Computed values

Crystal & Symmetry & Functional & Remark & ΔH_f [eV atom⁻¹] \\
\hline
Al₂Au₄CuMg & R3̄m, #166 & vdW-DF3-opt1 & doubtful: it includes the strain energy of another functional's geometry & -0.38 \\
H₆LiRhSc & F4̄3m, #216 & r2SCAN meta-GGA & - & -0.48 \\
AsFSrZn & P4/nmm, #129 & rev-vdW-DF2 & doubtful: it includes the strain energy of another functional's geometry & -1.92 \\
Li6CoFe(CO3)2(PO4)2 & Pm & r²SCAN+U & - & -2.19 \\
Cl₄CsLiNa₂ & Cmcm, #63 & r²SCAN+rVV10 & - & -2.17 \\
YInTe2 & R-3m & r2SCAN meta-GGA & - & -1.17 \\
C₈H₁₄ClN₃O₄ & P1̄, #2 & r²SCAN+rVV10 & - & -0.39 \\
AgGa₂NaO₄ & I4̄, #82 & r2SCAN meta-GGA & - & -1.69 \\
BiGa2O6 & P42/mnm & r2SCAN meta-GGA & - & -1.35 \\
BaBi₂Co & Cmcm, #63 & PET-OMat-S (machine-learned potential) & - & -0.29 \\
FeNi₅ & Cmmm, #65 & DFT (PBEsol) & - & -0.06 \\
Sb₂Zn & P4₃2₁2, #96 & r²SCAN+rVV10 & - & 0.02 \\
In₂N₆Sc₃Y & P3̄m1, #164 & rev-vdW-DF2 & doubtful: it includes the strain energy of another functional's geometry & -1.29 \\
Au₂Cl₃₀Na₈Te₅ & P1̄, #2 & r²SCAN+rVV10 & - & -1.20 \\
K3NaP2O6F2 & P-3m1 & r2SCAN meta-GGA & - & -2.61 \\
Al₆IrNiRh₄ & I4/mmm, #139 & DFT (PBEsol) & - & -0.98 \\
AgAsLu₂Se₂ & I4̄m2, #119 & optB88-vdW & - & -1.01 \\
Bi₂SSr₄ & I4/mmm, #139 & r2SCAN meta-GGA & - & -1.44 \\
CuHg2InSe4 & Cm & DFT (PBEsol) & - & -0.30 \\
CsRb3Au4 & R-3m & r2SCAN meta-GGA & - & -0.31 \\
C₄Ti₄Zr & I4/m, #87 & r2SCAN meta-GGA & - & -0.98 \\
C₃Ge₂Zr & Imm2, #44 & r2SCAN meta-GGA & - & 0.25 \\
La3Te4 & I-43d & r²SCAN, corrected for spin-orbit coupling & - & -1.85 \\
LaSe₈Y₆ & Fm3̄m, #225 & r²SCAN+rVV10 & - & -2.12 \\
Bi₂Ca₁₁O₁₁ & Pmna, #53 & rev-vdW-DF2 & - & -2.88 \\
Ca₂P₂Sr & P3̄m1, #164 & DFT (PBEsol) & - & -1.16 \\
NScSnTi & P6̄m2, #187 & r2SCAN meta-GGA & - & -1.29 \\
LaBiCu2O2Te2 & P4mm & r2SCAN meta-GGA & - & -1.33 \\
AlCaPd₄ & Cmmm, #65 & r2SCAN meta-GGA & - & -0.73 \\
N₂OTaY & Ima2, #46 & r2SCAN meta-GGA & - & -2.18 \\
Nb4AuC3 & P63/mmc & r2SCAN meta-GGA & - & -0.57 \\
NbRhV₄ & F4̄3m, #216 & HSE06 hybrid DFT & doubtful: it includes the strain energy of another functional's geometry & -0.07 \\